Simulation summary

PBEsol gives mullite-type Bi2Al4O9 a unit cell volume of 358.0 Å³ and a number of atoms in the cell of 30. HSE06 gives tin difluoride (space group P4/nmm) a unit cell volume (6 atoms) of 90.54 Å³ and a volume per atom of 15.09 Å³. r2SCAN+rVV10 predicts that CuHfTaTe5 (space group P21/m) has a unit cell volume (16 atoms) of 447.8 Å³. r2SCAN+U gives T′-La-438 a unit cell volume of 415.8 Å³, a number of formula units Z of 2 and a volume per atom of 13.86 Å³. r²SCAN predicts that Li3Ni2Ga3 (space group R-3m) has a conventional cell volume (hexagonal axes, Z = 3) of 307.4 Å³ and a volume per atom of 12.81 Å³. LAK gives BaCd2 (space group Fd-3m) a volume of the unit cell (24 atoms) of 811.2 Å³. PBEsol predicts that hafnium zirconate (space group I-4m2) has a volume of the conventional unit cell of 168.6 Å³, a number of atoms in the cell of 12 and a volume per atom of 14.05 Å³. r²SCAN gives Ti5PdPt4 (space group P4/mmm) a unit-cell volume (Z = 1) of 153.8 Å³. PBE predicts that CsCl-type ScPt has a unit cell volume (2 atoms) of 36.06 Å³ and a volume per atom of 18.03 Å³. r2SCAN0 gives Mg3Sb2 (space group P-3m1) a unit cell volume of 129.4 Å³ and a number of formula units Z of 1. r²SCAN predicts that vacancy-ordered double perovskite potassium bromoplatinate has a unit cell volume (36 atoms) of 1115 Å³. r²SCAN predicts that CuSi2BN4 (space group I-42m) has a conventional cell volume (16 atoms) of 135.7 Å³ and a volume per atom of 8.480 Å³.